Mg-Ir-Ag compound Mg8Ir2Ag (C2/m) by DFT (r2SCAN) -> rigidity modulus 26.5 GPa, Young's modulus 69.7 GPa, Poisson ratio 0.32, volumetric mass density 5.68 g/cm^3, bulk modulus −V(∂P/∂V) 59.9 GPa, universal anisotropy index (5G_V/GR + KV/KR − 6) 3.9
Cs3Ba4C3O9F5 (P63mc) by DFT (r2SCAN) -> stiffness coefficient c11 65.8 GPa, stiffness coefficient c12 26.6 GPa, stiffness coefficient c13 29.1 GPa, stiffness coefficient c33 85.2 GPa, stiffness coefficient c44 19.2 GPa
Ru3FeLa4As4O4 (P-42m) by r2SCAN + SOC -> MAE density -0.38 MJ/m³, MAE -0.69 meV per magnetic atom, spin contribution to the magnetization 0.05 T
PdSO3 (C2/m) by r2SCAN+rVV10 shifted to the HSE06 gap -> zero-frequency electronic refractive index 2.14, electronic contribution to the dielectric constant 4.59, RI at 589 nm 2.27, zero-frequency electronic birefringence Δn(0) 0.300, birefringence at 589 nm 0.388, threshold energy for direct absorption of 1 per micrometer 3.04 eV
KFe2HSe4O12 (P2) by r2SCAN+U -> bulk/shear modulus ratio 1.71, longitudinal sound velocity 4.49 km s⁻¹, vt 2.58 km s⁻¹, average acoustic velocity 2.86 km s⁻¹, θD 353 K, κL,min 0.92 W/m·K
C8H11FN6O7 (Cc) by r2SCAN+rVV10 shifted to the HSE06 gap -> refractive index at 589 nm in a direction 21° from the a axis 1.47, n (λ = 589 nm, E at 42° to c) 1.96, refractive index for 589 nm light polarised parallel to the b-axis 1.97
Ba-Ni-Sn compound BaNi5Sn2 (Immm) by DFT (r2SCAN) -> plasma frequency ωp 3.20 eV, RMS Fermi velocity 2.71 ×10⁵ m/s, ρλ 14.9 ×10⁻¹⁶ Ω m², minimum plasma energy ħω_p 2.93 eV, maximum plasma energy ħω_p 3.41 eV, ρλ product along the best axis 12.7 ×10⁻¹⁶ Ω m²
zinc silicon arsenide (101) covered by silver aluminum sulfide (101) by r2SCAN+rVV10 with HSE06 band edges (remark: this method missed its lab check) -> valence band lineup (film measured from the substrate) -1.03 eV